DFT results

Q: What does Boltzmann equation in the hybrid HSE06 give for In2SnSe (I-42d)?
A: The share of the lattice thermal conductivity that is tunnelling between modes at 300 K by the Boltzmann equation in HSE06 is 3.00 % and the mean width of the phonons, as a share of their frequency, at 300 K by the Boltzmann equation in HSE06 is 2.10 %.